{"compound": "diamond cubic elemental silicon", "space_group": "Fd-3m", "system": "pair made of a substitutional In impurity and a substitutional Bi impurity", "method": "HSE06 hybrid DFT", "complex binding energy (energy released on pairing) for Bi(Si)[+] + In(Si)[−] ⇌ (Bi(Si)–In(Si))[0] [eV]": 0.61}
{"compound": "h-boron nitride", "system": "pair made of N on the B site and an Al dopant on a B site", "method": "HSE06 hybrid DFT", "complex binding energy (energy released on pairing) for Fermi energy at mid-gap [eV]": 0.26, "complex binding energy (energy released on pairing) for neutral pair from neutral constituents [eV]": 0.26}
{"compound": "monoclinic hafnium dioxide", "space_group": "P21/c", "system": "pair made of a N dopant on an O site and a Mg dopant on a Hf site", "method": "PBE0", "complex binding energy (energy released on pairing) for Mg(Hf)[0] + N(O)[2+] ⇌ (Mg(Hf)–N(O))[2+] [eV]": 3.38, "complex binding energy (energy released on pairing) for Mg(Hf)[2−] + N(O)[2+] ⇌ (Mg(Hf)–N(O))[0] [eV]": 1.82, "complex binding energy (energy released on pairing) for Mg(Hf)[2−] + N(O)[−] ⇌ (Mg(Hf)–N(O))[3−] [eV]": -0.75}
{"compound": "A-type lanthanum(III) oxide", "system": "pair made of a N dopant on an O site and a Ge dopant on a La site", "method": "HSE06 hybrid DFT", "remark": "some electrons of Ge_La–N_O(-4) may be the host's own", "complex binding energy (energy released on pairing) for Fermi energy at the conduction band edge [eV]": 0.34}
{"compound": "wurtzite gallium(III) nitride", "system": "pair made of interstitial Ga and a Zn dopant on a Ga site", "method": "HSE06 hybrid DFT", "remark": "Zn_Ga–Ga_i(0) has rearranged away from the named sites", "complex binding energy (energy released on pairing) for Fermi energy at the conduction band edge [eV]": 1.17, "complex binding energy (energy released on pairing) for neutral pair from neutral constituents [eV]": 4.03}
{"compound": "wurtzite ZnO", "space_group": "P63mc", "system": "Ga on Zn's site next to a vacancy of Zn", "method": "HSE06 hybrid DFT", "complex binding energy (energy released on pairing) for Ga(Zn)[+] + V(Zn)[0] ⇌ (Ga(Zn)–V(Zn))[+] [eV]": 0.43, "complex binding energy (energy released on pairing) for Ga(Zn)[+] + V(Zn)[−] ⇌ (Ga(Zn)–V(Zn))[0] [eV]": 0.75, "complex binding energy (energy released on pairing) for Ga(Zn)[+] + V(Zn)[2−] ⇌ (Ga(Zn)–V(Zn))[−] [eV]": 1.06}
{"compound": "zinc blende cadmium(II) telluride", "space_group": "F-43m", "system": "pair made of a Te-site vacancy and a Cd-site vacancy", "method": "HSE06 hybrid DFT", "complex binding energy (energy released on pairing) for Fermi energy at the valence band edge [eV]": 0.74, "complex binding energy (energy released on pairing) for Fermi energy at mid-gap [eV]": 1.62, "complex binding energy (energy released on pairing) for Fermi energy at the conduction band edge [eV]": 0.86, "complex binding energy (energy released on pairing) for neutral pair from neutral constituents [eV]": 2.80}
{"compound": "α-aluminium oxide", "system": "pair made of a La dopant on an Al site and a Hf dopant on an Al site", "method": "PBE0", "complex binding energy (energy released on pairing) for Hf(Al)[+] + La(Al)[+] ⇌ (Hf(Al)–La(Al))[2+] [eV]": 0.09, "complex binding energy (energy released on pairing) for Hf(Al)[+] + La(Al)[0] ⇌ (Hf(Al)–La(Al))[+] [eV]": 0.41, "complex binding energy (energy released on pairing) for Hf(Al)[0] + La(Al)[0] ⇌ (Hf(Al)–La(Al))[0] [eV]": 0.55, "complex binding energy (energy released on pairing) for Hf(Al)[−] + La(Al)[0] ⇌ (Hf(Al)–La(Al))[−] [eV]": 0.61}
{"compound": "ordered Hf0.5Zr0.5O2", "space_group": "Pc", "system": "pair made of an Y dopant on a Zr site and a Mg dopant on a Hf site, alloy with ordered site occupancy", "method": "r2SCAN meta-GGA", "complex binding energy (energy released on pairing) for Mg(Hf)[2−] + Y(Zr)[−] ⇌ (Mg(Hf)–Y(Zr))[3−] [eV]": -0.24}
{"compound": "β-gallia", "space_group": "C2/m", "system": "pair made of a Zn dopant on a Ga site and a Ca dopant on a Ga site", "method": "HSE06 hybrid DFT", "remark": "the host may rearrange around Ca_Ga–Zn_Ga(+1)", "complex binding energy (energy released on pairing) for Fermi level at the host's own trapped hole's level [eV]": 0.03}
{"compound": "hexagonal germanium oxide", "system": "pair made of an O-site vacancy and an O-site vacancy", "method": "PBE0", "remark": "v_O–v_O(+2) may not be converged", "complex binding energy (energy released on pairing) for V(O)[0] + V(O)[2+] ⇌ (V(O)–V(O))[2+] [eV]": 0.57}
{"compound": "zircon-type hafnium orthosilicate", "system": "pair made of a Ti dopant on a Hf site and Si on the Hf site", "method": "PBE0", "remark": "Si_Hf–Ti_Hf(-4) may not be converged", "complex binding energy (energy released on pairing) for Si(Hf)[2−] + Ti(Hf)[2−] ⇌ (Si(Hf)–Ti(Hf))[4−] [eV]": -0.54}
{"compound": "zinc blende gallium(III) arsenide", "system": "pair made of H at an interstitial site and a C dopant on an As site", "method": "HSE06 hybrid DFT", "complex binding energy (energy released on pairing) for C(As)[−] + H(i)[+] ⇌ (C(As)–H(i))[0] [eV]": 1.42}
{"compound": "monoclinic zirconium oxide", "space_group": "P21/c", "system": "pair made of interstitial O and a Ta dopant on a Zr site", "method": "HSE06 hybrid DFT", "complex binding energy (energy released on pairing) for Fermi level at the host's own trapped hole's level [eV]": -1.00, "complex binding energy (energy released on pairing) for Fermi energy at mid-gap [eV]": 0.43, "complex binding energy (energy released on pairing) for neutral pair from neutral constituents [eV]": 1.88}
{"compound": "rhombohedral perovskite lanthanum aluminum oxide", "system": "pair made of H at an interstitial site and an Al-site vacancy", "method": "r2SCAN meta-GGA", "remark": "a level of v_Al–H_i may be missing", "complex binding energy (energy released on pairing) for V(Al)[3−] + H(i)[+] ⇌ (V(Al)–H(i))[2−] [eV]": 2.33}
{"compound": "indium gallium zinc oxide", "space_group": "P2/m", "system": "pair made of H at an interstitial site and a Hf dopant on an In site, alloy with ordered site occupancy", "method": "PBE0", "complex binding energy (energy released on pairing) for Hf(In)[+] + H(i)[+] ⇌ (Hf(In)–H(i))[2+] [eV]": -0.04}
{"compound": "cubic diamond (carbon)", "system": "pair made of a substitutional S impurity and a substitutional Be impurity", "method": "HSE06 hybrid DFT", "complex binding energy (energy released on pairing) for Be(C)[2−] + S(C)[2+] ⇌ (Be(C)–S(C))[0] [eV]": 6.09, "complex binding energy (energy released on pairing) for Be(C)[2−] + S(C)[+] ⇌ (Be(C)–S(C))[−] [eV]": 3.54}
{"compound": "cubic scandium(III) oxide", "system": "pair made of a N dopant on an O site and a F dopant on an O site", "method": "HSE06 hybrid DFT", "remark": "the host may rearrange around F_O–N_O(+5)", "complex binding energy (energy released on pairing) for Fermi level at the host's own trapped hole's level [eV]": -0.97}
{"compound": "wurtzite aluminium nitride", "space_group": "P63mc", "system": "pair made of H at an interstitial site and a N-site vacancy", "method": "r2SCAN meta-GGA", "complex binding energy (energy released on pairing) for V(N)[+] + H(i)[−] ⇌ (V(N)–H(i))[0] [eV]": 1.48, "complex binding energy (energy released on pairing) for V(N)[0] + H(i)[−] ⇌ (V(N)–H(i))[−] [eV]": 0.95, "complex binding energy (energy released on pairing) for V(N)[−] + H(i)[−] ⇌ (V(N)–H(i))[2−] [eV]": 0.45}
{"compound": "alpha-quartz SiO2", "space_group": "P3221", "system": "C on O's site next to interstitial F", "method": "HSE06 hybrid DFT", "remark": "C_O–F_i(+3) can rearrange into a lower defect; C_O–F_i(+3) may not be converged; C_O–F_i can rearrange into a lower defect; the host may rearrange around C_O–F_i(+3); F_i(+1) can rearrange into a lower defect; F_i can rearrange into a lower defect", "complex binding energy (energy released on pairing) for Fermi energy at the valence band edge [eV]": 4.30}
{"compound": "4H-carborundum", "space_group": "P63mc", "system": "pair made of a Sc dopant on a Si site and a S dopant on a C site", "method": "r2SCAN meta-GGA", "complex binding energy (energy released on pairing) for S(C)[2+] + Sc(Si)[−] ⇌ (S(C)–Sc(Si))[+] [eV]": 1.53}